Simulation summary

cubic yttrium sesquioxide, H_i–Ge_Y center; HSE06 (remark: some electrons of Ge_Y–H_i(-4) may be the host's own; some electrons of Ge_Y(-3) may be the host's own); binding energy (positive if they attract) (Ge_Y(-3) + H_i(-1) → Ge_Y–H_i(-4)): -0.70 eV
indium gallium zinc oxide (InGaZnO4) [P2/m], F_i–Sn_In center, an ordered alloy; PBE0 (remark: Sn_In–F_i(0) is lower with its parts further apart; Sn_In–F_i can rearrange into a lower defect; F_i can rearrange into a lower defect); binding energy (positive if they attract) (Sn_In(+1) + F_i(-1) → Sn_In–F_i(0)): 0.20 eV
ferroelectric orthorhombic hafnium(IV) oxide, V_Hf–Zr_Hf center; r²SCAN (remark: Zr_Hf–v_Hf(0) has rearranged away from the named sites; the host may rearrange around Zr_Hf–v_Hf(0); Zr_Hf–v_Hf can rearrange into a lower defect; v_Hf(0) can rearrange into a lower defect; the host may rearrange around v_Hf(0); v_Hf can rearrange into a lower defect); binding energy (positive if they attract) (Zr_Hf(0) + v_Hf(0) → Zr_Hf–v_Hf(0)): 0.05 eV
hafnium zirconate (HfZrO4) [Pc], Al_Hf–Al_Hf center, an ordered alloy; HSE06 (remark: the host may rearrange around Al_Hf–Al_Hf(0)); binding energy (positive if they attract) (between neutral defects): 1.45 eV